{"compound": "BiSn2Te", "space_group": "R-3m, no. 166", "method": "r²SCAN+rVV10", "shear modulus μ [GPa]": 17, "Young's modulus (Y) [GPa]": 46}
{"compound": "Ba4As2Se", "space_group": "Fd-3m, no. 227", "method": "r²SCAN+rVV10", "shear modulus μ [GPa]": 4.3, "Young's modulus (Y) [GPa]": 12.3, "Poisson's ratio": 0.43, "density [g/cm3]": 4.08, "bulk modulus (K) [GPa]": 27.7, "universal anisotropy index A^U": 5.0}
{"compound": "MgCu2SiSeS3", "space_group": "Cm, no. 8", "method": "r²SCAN", "shear modulus μ [GPa]": 30.6, "Young's modulus (Y) [GPa]": 81.1, "Poisson's ratio": 0.32, "density [g/cm3]": 3.80, "bulk modulus (K) [GPa]": 77.0, "universal anisotropy index A^U": 0.76}
{"compound": "Pt5Ir3P3", "space_group": "Pmmm, no. 47", "method": "r²SCAN", "shear modulus μ [GPa]": 72, "Young's modulus (Y) [GPa]": 197}
{"compound": "TiBa2Se4", "space_group": "I4/mmm, no. 139", "method": "r²SCAN+rVV10", "shear modulus μ [GPa]": 26.3, "Young's modulus (Y) [GPa]": 68.0, "Poisson's ratio": 0.29, "density [g/cm3]": 5.29, "bulk modulus (K) [GPa]": 54.6, "universal anisotropy index A^U": 0.31}
{"compound": "In2BaAs2", "space_group": "P2/m, no. 10", "method": "r²SCAN+rVV10", "shear modulus μ [GPa]": 29.6, "Young's modulus (Y) [GPa]": 73.3, "Poisson's ratio": 0.24, "density [g/cm3]": 5.81, "bulk modulus (K) [GPa]": 46.2, "universal anisotropy index A^U": 0.78}
{"compound": "AlGaPd2Sr", "space_group": "P4/nmm, no. 129", "method": "r²SCAN", "shear modulus μ [GPa]": 23.3, "Young's modulus (Y) [GPa]": 64.1, "Poisson's ratio": 0.38, "density [g/cm3]": 6.59, "bulk modulus (K) [GPa]": 85.9, "universal anisotropy index A^U": 1.1}
{"compound": "CaPtZn2", "space_group": "Pnma", "method": "r²SCAN", "shear modulus μ [GPa]": 23, "Young's modulus (Y) [GPa]": 64}
{"compound": "Mo3W8Ta", "space_group": "C2/m, no. 12", "method": "r²SCAN", "shear modulus μ [GPa]": 144, "Young's modulus (Y) [GPa]": 372, "Poisson's ratio": 0.29, "density [g/cm3]": 16.8, "bulk modulus (K) [GPa]": 298, "universal anisotropy index A^U": 0.08}
{"compound": "La4P3Te", "space_group": "P63/mmc", "method": "r²SCAN+rVV10", "shear modulus μ [GPa]": 41.6, "Young's modulus (Y) [GPa]": 105, "Poisson's ratio": 0.26, "density [g/cm3]": 5.52, "bulk modulus (K) [GPa]": 73.1, "universal anisotropy index A^U": 0.25}
{"compound": "CaAs2O6", "space_group": "P63/mcm", "method": "r²SCAN", "shear modulus μ [GPa]": 64.7, "Young's modulus (Y) [GPa]": 167, "Poisson's ratio": 0.29, "density [g/cm3]": 4.57, "bulk modulus (K) [GPa]": 124, "universal anisotropy index A^U": 1.3}
{"compound": "C8H6Br4", "space_group": "P-1", "method": "r²SCAN+rVV10", "shear modulus μ [GPa]": 5.4, "Young's modulus (Y) [GPa]": 14.0, "Poisson's ratio": 0.30, "density [g/cm3]": 2.74, "bulk modulus (K) [GPa]": 11.5, "universal anisotropy index A^U": 1.6}